r2SCAN with HSE06 band edges gives Sc-site Mg (MgSc) in YSc5N6 in No. 12 (4g position, fractional coordinates 0, 0.33, 0, growth environment where the defect forms most readily) a formation energy at the VBM for charge state 0 of 1.22 eV and a formation energy at the VBM for charge state -1 of 1.23 eV. r2SCAN with HSE06 band edges predicts that Al on Ti's site in Mg6TiO8 in Fm-3m (in the growth that favours it most) (remark: further charges may be stable) has a formation energy at the VBM for charge state +1 of 1.80 eV and a formation energy at the VBM for charge state -1 of 2.63 eV. r2SCAN+rVV10 with HSE06 band edges predicts that an interstitial H atom (H_i) in PdGeO4 in No. 12 (Δμ from equilibrium with the host's decomposition products) (remark: further charges may be stable) has a formation energy at the VBM for charge state +1 of -1.65 eV and a formation energy at the VBM for charge state 0 of 0.50 eV. r2SCAN with HSE06 band edges gives Sc-site Zr (ZrSc) in Y3ScO6 in No. 36 (growth conditions giving the lowest defect formation energy) a formation energy at the VBM for charge state +1 of -3.81 eV, a formation energy at the VBM for charge state 0 of 0.63 eV and a formation energy at the VBM for charge state -1 of 5.61 eV. r2SCAN+rVV10 with HSE06 band edges predicts that Sn-site Sb (SbSn) in Cu2MgSnTe4 in No. 121 (growth conditions giving the lowest defect formation energy) has a formation energy at the VBM for charge state +1 of 0.34 eV, a formation energy at the VBM for charge state 0 of 0.75 eV and a formation energy at the VBM for charge state -1 of 1.59 eV. r2SCAN+rVV10 with HSE06 band edges gives In-site Sn (SnIn) in AgIn3P2Se2 in No. 115 (Wyckoff 1d, x = 0, y = 0, z = 0.5, most favourable chemical potentials for this defect) a formation energy at the VBM for charge state +1 of -0.04 eV and a formation energy at the VBM for charge state 0 of 0.89 eV. r2SCAN with HSE06 band edges predicts that Mg-site Al (AlMg) in BaMgAsF in No. 129 (growth conditions giving the lowest defect formation energy) (remark: further charges may be stable) has a formation energy at the VBM for charge state +1 of -1.42 eV and a formation energy at the VBM for charge state 0 of 0.74 eV. r2SCAN+rVV10 with HSE06 band edges predicts that a Si vacancy (VSi) in orthorhombic silicon diarsenide in No. 55 (4h site at (0.19, 0.76, 0.5), under the most favorable growth conditions for the defect) (remark: further charges may be stable) has a formation energy at the VBM for charge state 0 of 2.52 eV, a formation energy at the VBM for charge state -1 of 2.82 eV and a formation energy at the VBM for charge state -2 of 3.78 eV.